TbYNBr3 (space group C2/m); HSE06 (remark: 4f levels left out); calculated min. direct gap 3.24 eV
monoclinic Zn3In2F8 (space group C2/m); r²SCAN+rVV10; calculated min. direct gap 3.08 eV
monoclinic Tl4VBr7 (space group C2/m); HSE06; calculated min. direct gap 1.61 eV; calculated band gap with SOC 1.60 eV
hexagonal Ca6MnN5 (space group P6_3/mcm); r2SCAN; calculated min. direct gap 1.32 eV
triclinic dipotassium sodium citrate (space group P-1); r²SCAN+rVV10; calculated min. direct gap 5.10 eV
monoclinic Cs2Sc2TiSe6 (space group C2/m); HSE06; calculated min. direct gap 1.72 eV; calculated band gap with SOC 1.27 eV; calculated min. direct gap (incl. SOC) 1.56 eV
monoclinic CeHfO4 (space group C2/c); r2SCAN; calculated min. direct gap 2.17 eV
CoSbO2Br (space group P21/m); HSE06; calculated min. direct gap 3.37 eV; calculated band gap with SOC 3.30 eV
rhombohedral CsNa2BiBr6 (space group R3); HSE06; calculated min. direct gap 4.47 eV; calculated band gap with SOC 3.22 eV; calculated min. direct gap (incl. SOC) 3.24 eV
triclinic C28H34N8O8S2 (space group P-1); r²SCAN+rVV10; calculated min. direct gap 2.23 eV
Ru2WO6 (space group P21/c); r2SCAN; calculated min. direct gap 0.17 eV
monoclinic ZnNiF5 (space group P2_1/c); HSE06; calculated min. direct gap 3.20 eV